{"compound": "amorphous Si95Zr5 oxynitride with 95% N", "method": "r²SCAN+rVV10", "remark": "a learned potential made the glass", "mass density ρ_m [g/cc]": 3.190, "elastic modulus [GPa]": 237, "average cation coordination number": 4.09, "mean bond length ⟨d⟩ [Å]": 1.766, "formation energy per atom [eV per atom]": -1.18}
{"compound": "Mg2GeTe4", "space_group": "Pnma", "method": "r²SCAN", "mass per unit volume [g/cc]": 4.87, "ΔE vs. competing phases [meV/atom]": 23, "E_coh [eV per atom]": 2.94}
{"compound": "Na2Cu2BrClI2", "space_group": "P3m1", "system": "(1,1) superlattice", "method": "HSE", "mass per unit volume [g/cc]": 3.662, "average nearest-neighbor distance ⟨d_NN⟩ [Å]": 2.570, "lattice parameter a [Å]": 4.426, "unit-cell edge length c [Å]": 14.49, "mean nearest-neighbour (NN) distance of bromine for a coordination number of 4 [Å]": 2.700, "mean nearest-neighbour (NN) distance of chlorine for a coordination number of 4 [Å]": 2.586}
{"compound": "Ba8Pd8Zn8H", "space_group": "Cm", "system": "nonmagnetic calculation", "method": "r²SCAN", "mass per unit volume [g/cc]": 6.68, "E_coh [eV per atom]": 3.04, "N(E_F) [per eV per atom]": 0.441}
{"compound": "SrLaAgCu", "space_group": "F-43m", "method": "r²SCAN", "mass per unit volume [g/cc]": 6.192, "average nearest-neighbor distance ⟨d_NN⟩ [Å]": 3.260, "lattice parameter a [Å]": 7.529, "mean bond length between the Sr site and its 8 nearest neighbours [Å]": 3.260}
{"compound": "amorphous Al63Sr37 oxide", "method": "r²SCAN+rVV10", "remark": "a learned potential made the glass", "mass density ρ_m [g/cc]": 3.546, "elastic modulus [GPa]": 78.767, "average cation coordination number": 4.996, "mean bond length ⟨d⟩ [Å]": 2.164, "formation energy per atom [eV per atom]": -3.247}
{"compound": "tetragonal Fe2B", "method": "r²SCAN", "mass per unit volume [g/cc]": 7.41, "experiment": "density 7.3 g/cm³ (tetragonal)"}
{"compound": "AuIn", "space_group": "P21/m", "method": "GGA-PBEsol", "mass per unit volume [g/cc]": 12.64, "average nearest-neighbor distance ⟨d_NN⟩ [Å]": 2.791, "lattice parameter a [Å]": 3.619, "length of lattice vector b [Å]": 4.273, "unit-cell edge length c [Å]": 5.582, "lattice angle β of the conventional cell [°]": 108.3}
{"compound": "ScRu3C", "space_group": "Pm-3m", "method": "r²SCAN", "mass per unit volume [g/cc]": 8.96, "ΔE vs. competing phases [meV/atom]": -8, "E_coh [eV per atom]": 6.41, "N(E_F) [per eV per atom]": 0.46}
{"compound": "Au4Sn2BiSb", "space_group": "Cccm", "method": "GGA-PBEsol", "mass per unit volume [g/cc]": 12.16, "average nearest-neighbor distance ⟨d_NN⟩ [Å]": 2.807, "lattice parameter a [Å]": 7.923, "length of lattice vector b [Å]": 11.34, "unit-cell edge length c [Å]": 8.243}
{"compound": "amorphous 80SiO2·20CaO", "method": "r²SCAN+rVV10", "remark": "a learned potential made the glass", "mass density ρ_m [g/cc]": 2.429, "elastic modulus [GPa]": 61.334, "average cation coordination number": 4.379, "mean bond length ⟨d⟩ [Å]": 1.832, "formation energy per atom [eV per atom]": -3.042}
{"compound": "amorphous 76.5SiO2·17.6Al2O3·5.9SrO", "method": "a learned potential", "ρ_mass [g/cc]": 2.455, "number density n [atoms/nm³]": 69.540, "average cation coordination number": 4.199}